Simulation summary

| crystal | space group | case | theory | result |
|---|---|---|---|---|
| magnesium germanium phosphide | #115 | - | the learned potential PET-MAD, at its own relaxed structure and not DFT's | volume after relaxation with a machine learning potential 22.13 Å³ per atom; E_f (MLIP energies, MLIP-relaxed geometries) -0.346 eV per atom; energy relative to competing phases from a machine-learning potential at its own optimized geometries 55 meV per atom |
| LiMg2Be8AlN8 | C2/m | gap: HSE06, wavelength: 589, thickness: 500 | r2SCAN with independent particles and HSE06's gap, at long wavelengths | zero-frequency IPA refractive index n(0) 2.05; static birefringence Δn (IPA) 0.081 |
| Th₆TcPb₂ | #189 | - | DFT (r2SCAN) | Th-6d N(EF) per eV per Th atom 0.80; Th-5f N(EF) per eV per Th atom 0.26; Tc-4d N(EF) per eV per Tc atom 0.40; Pb-6s N(EF) per eV per Pb atom 0.022; Pb-6p N(EF) per eV per Pb atom 0.43 |
| Zr₂N₂Te | #194 | - | hybrid DFT (HSE06) | calculated Eg^SOC 0.00 eV |